Task: estimate the revTPSS result for TiPd (P4/nmm) (remark: doubtful: the average over energy may be far from the value at the Fermi level itself, and can even change the other way).
Answer: density of states within about 0.2 eV of the Fermi energy 1.052 states/eV per atom

Q: What does r2SCAN+D3(BJ)-ATM+SOC give for Hf2TiSe4Te2 (C2/m)?
A: The density of states within about 0.2 eV of the Fermi energy is 0.234 states/eV per atom.

Q: What does LAK give for TaSiC2 (Pmm2)?
A: The density of states within about 0.2 eV of the Fermi energy is 0.276 states/eV per atom.

Q: What does hybrid DFT (HSE06) give for InAl3As4 (I4/mmm)?
A: The density of states within about 0.2 eV of the Fermi energy is 0.396 states/eV per atom.

Q: What does DFT-PBEsol give for Ti2Co (I4/mmm) (at 8 GPa)?
A: The density of states within about 0.2 eV of the Fermi energy is 0.842 states/eV per atom, the average Fermi velocity is 2.788 10⁵ m/s, the near-E_F spin polarization is 4.16 % and the maximum spin magnetic moment on a single atom is 0.165 Bohr magnetons.

Q: What does r2SCAN+SOC give for BaAs2InS4 (I222)?
A: The density of states within about 0.2 eV of the Fermi energy is 0.207 states/eV per atom.

Q: What does rSCAN give for δ-Al3Ni2 (P-3m1) (+4.5% shear strain between [1-100] and [11-20])?
A: The density of states within about 0.2 eV of the Fermi energy is 0.244 states/eV per atom.

Task: estimate the HISS result for BaSr2Cu4 (Immm) (on the lattice of BaSr2Ag4).
Answer: density of states within about 0.2 eV of the Fermi energy 0.408 states/eV per atom